{"compound": "Ga2CuSc", "space_group": "Pnma", "method": "r2SCAN", "zz component of the Sc electric-field-gradient tensor in its principal axis system [×10²¹ V/m²]": 0.42, "asymmetry parameter of the electric field gradient at Sc": 0.25, "Sc NQCC (absolute value) [MHz]": 2.24, "highest nuclear quadrupole resonance frequency of scandium [MHz]": 0.476, "zz component of the Cu electric-field-gradient tensor in its principal axis system [×10²¹ V/m²]": 0.73, "asymmetry parameter of the electric field gradient at Cu": 0.95}